With DFT-r2SCAN, we obtain for ZrZn<sub>3</sub>O<sub>5</sub> (P6<sub>3</sub>/mmc) a total magnetic moment per atom of 0.00 μB per atom. With DFT-r2SCAN, we obtain for Cu<sub>2</sub>YbLiP<sub>2</sub> (P-3m1) a total magnetic moment per atom of 0.00 μB per atom.